Calculated properties

According to DFT (r2SCAN), alpha-WB (#141) has a DOS(EF) (with SOC) of 0.29 per eV per atom and a cohesive energy with SOC of 7.25 eV/atom. As measured, it has a cohesive energy of 7.73 eV per atom (tetragonal, atomization energy from thermochemical data at 298 K).

According to DFT (r2SCAN), Pt12TiY3 (#123) has a DOS(EF) (with SOC) of 0.61 per eV per atom and a cohesive energy with SOC of 5.90 eV/atom.

According to DFT (r2SCAN), Ga3Bi (P63/mmc) has a DOS(EF) (with SOC) of 0.39 per eV per atom.

At the DFT (r2SCAN) level, SnAlNb14 (#123) shows a DOS(EF) (with SOC) of 0.98 per eV per atom.

According to DFT (r2SCAN), Au2CuV (#123) has a DOS(EF) (with SOC) of 0.37 per eV per atom.

At the DFT (r2SCAN) level, AcMg2Pt (Cmcm) shows a DOS(EF) (with SOC) of 0.47 per eV per atom.

At the DFT (r2SCAN) level, Sr3Pt2Cu4 (C2/m) shows a DOS(EF) (with SOC) of 0.33 per eV per atom.

At the DFT (r2SCAN) level, Cu2PtSr (#59) shows a DOS(EF) (with SOC) of 0.33 per eV per atom.

According to r²SCAN+rVV10, Bi2PtLa (#129) has a DOS(EF) (with SOC) of 0.74 per eV per atom.

According to DFT (r2SCAN), Sn4Pd4Y3 (#71) has a DOS(EF) (with SOC) of 0.44 per eV per atom.

At the r²SCAN+U+rVV10 level, Tl2Cu3AsF12 (#166) shows a DOS(EF) (with SOC) of 0.37 per eV per atom.

According to DFT (r2SCAN), Au3InSn2 (I4/mmm) has a DOS(EF) (with SOC) of 0.41 per eV per atom.

At the DFT (r2SCAN) level, PtIr3Zr4 (#6) shows a DOS(EF) (with SOC) of 0.75 per eV per atom and a cohesive energy with SOC of 6.84 eV/atom.

According to DFT (r2SCAN), Mg2IrGa (P63/mmc) has a DOS(EF) (with SOC) of 0.44 per eV per atom.

According to r²SCAN+rVV10, Bi5Au2Sr5 (#12) has a DOS(EF) (with SOC) of 0.39 per eV per atom.

At the DFT (r2SCAN) level, ZnCo4Hf5 (#123) shows a DOS(EF) (with SOC) of 0.39 per eV per atom and a cohesive energy with SOC of 5.39 eV/atom.